Calculated properties

| formula | symmetry | system | theory | remark | result |
|---|---|---|---|---|---|
| CrMo2NbO6 | R3 | cell parameters taken from VMo2CrO6 | PBEsol | doubtful | lowest optical phonon at the zone centre (negative if imaginary) 216.8 cm⁻¹ |
| BiY4Te3 | I4/mmm | (100) facet, 12.2 Å thick | PBEsol | - | surface energy 0.42 J/m2 |
| Zn2Ag3CuSi2S8 | P1 | under uniaxial strain of -2% in the [010] direction | MACE-MPA-0+D3(BJ) (machine-learned potential) | - | volume 19.8 Å³/atom |
| HfNb5C4 | C2/m | (001) surface, ending in Nb over C and Nb | r2SCAN | - | work function 3.95 eV |
| Mn3CaRb4F12 | Im-3m | - | r²SCAN+U | - | field gradient Vzz (Rb) 1.47 ×10²¹ V/m²; field gradient's asymmetry (Rb) 0.00; quadrupole coupling size (Rb) 4.75 MHz; highest NQR line (Rb) 2.38 MHz; field gradient Vzz (Ca) 0.00 ×10²¹ V/m²; field gradient Vzz (Mn) -1.87 ×10²¹ V/m² |
| Ag2Cu3Sr | P6/mmm | - | r2SCAN | - | resistivity from phonons at 300 K (in the basal plane) 16.43 μΩ cm; resistivity from phonons at 300 K (along c) 6.026 μΩ cm; electron-phonon coupling constant λ 0.299; electrons' mean free path at 300 K 12.41 nm |
| Zn8TiZr3 | P3m1 | - | r2SCAN | - | plasma frequency 3.18 eV; rms Fermi velocity 3.58 ×10⁵ m/s; resistivity times mean free path 19.0 ×10⁻¹⁶ Ω m²; lowest plasma frequency 3.15 eV; highest plasma frequency 3.23 eV; resistivity times mean free path along best axis 17.0 ×10⁻¹⁶ Ω m² |
| Zr3GeO | Cmcm | - | r2SCAN | - | rms displacement at 298 K (O, a) 0.080 Å; rms displacement at 298 K (O, b) 0.071 Å; rms displacement at 298 K (O, c) 0.072 Å |
| Ni15Co2Sc2 | R-3m | - | r²SCAN + spin-orbit coupling | - | orbital moments (spins along c, Co) 0.072 μB; orbital moments (spins along a, Co) 0.075 μB |
| double perovskite MoCrCa2O6 | - | - | r²SCAN+U | - | bulk modulus 182 GPa |
| Zr3SiO8 | I-42m | compare: elements | RPBE | - | band gap in RPBE 4.02 eV |
| Li(110) on Zr-ended SrZrO3(101) (orthorhombic perovskite structure) | - | - | r²SCAN+rVV10 | this method failed a lab check: a work of adhesion's change between two substrates | work of separation 1.13 J/m²; work of adhesion (at most twice the metal's surface energy) 1.10 J/m²; contact angle 0 degrees |
| ZnO | P3m1 | evaluated at temperature T = 300 K | r2SCAN | - | frequency below which heat is carried in 100 nm grains (50%) 105 cm-1; frequency below which heat is carried in 100 nm grains (90%) 201 cm-1 |
| BiNb2Ti | Cmcm | - | r2SCAN | - | electrons per atom (filled shells, Bi 6p) 3.7; band centre from the Fermi level (filled shells, Bi 6p) -3.55 eV |
| Pnma Pd3B (001) on top of P21/c La2Si2O7 (011) | - | - | r²SCAN+rVV10 | - | shortest distance across 1.39 Å; interface dipole 2.59 eV |
| Fr3Te2Se2 | P-1 | - | r²SCAN+rVV10 | - | states at the Fermi level per eV per atom of its element (Te 5s) 0.010; states at the Fermi level per eV per atom of its element (Te 5p) 0.75; states at the Fermi level per eV per atom of its element (Se 4p) 1.23 |
| LaPdZnSi2 | I-4m2 | - | PET-OMAD-S (machine-learned potential) | - | lowest optical phonon at the zone centre (negative if imaginary) 74.89 cm⁻¹ |
| W7Nb | P4/mmm | - | the bands' velocities (r²SCAN, with PBEsol's spin-orbit correction) | - | plasma energy in r2SCAN 5.78 eV |
| PtK6As2 | R-3m | - | r²SCAN+rVV10 | - | field gradient Vzz (As) 3.93 ×10²¹ V/m²; field gradient's asymmetry (As) 0.00; quadrupole coupling size (As) 29.5 MHz; highest NQR line (As) 14.8 MHz |
| Pt6NiMg5 | Immm | - | r2SCAN | - | elastic constant (C44) 89.4 GPa; elastic constant (C55) 96.0 GPa; elastic constant (C66) 88.8 GPa |
| TiMnF6 | R-3 | - | r²SCAN+U | - | nearest neighbours (Ti–F) 1.88 Å; nearest neighbours (Mn–F) 2.10 Å |
| CuRu4Y5 | P4/mmm | - | r2SCAN | - | interband ε2 (0.5 eV) 75; interband ε2 (0.75 eV) 34; interband ε2 (1 eV) 19; interband ε2 (1.25 eV) 17; interband ε2 (1.5 eV) 14; interband ε2 (2 eV) 14 |
| In2CaAs2 | R-3m | free carriers (electrons) | r²SCAN + spin-orbit coupling | The undoped crystal's own electrons and holes change the coefficient by 10 μV/K or more up to 10¹⁸ per cm³ at 600 K and up to 10¹⁹ at 900 K, and the second set's often at heavier doping and lower temperature too. Those values hang on the gap, and on giving electrons and holes the same relaxation time. r2SCAN usually makes a gap too narrow. HSE06 gives these bands a gap of 0.44 eV | Seebeck coefficient at 600 K (doping 1e+18 per cm³) -309 μV/K; Seebeck coefficient at 600 K (doping 1e+19 per cm³) -226 μV/K; Seebeck coefficient at 600 K (doping 1e+20 per cm³) -121 μV/K |
| Sr3Ga2Sb4 | C2/c | at 300 K | r²SCAN+rVV10 | - | frequency below which heat is carried (50%) 32 cm-1; frequency below which heat is carried (90%) 93 cm-1 |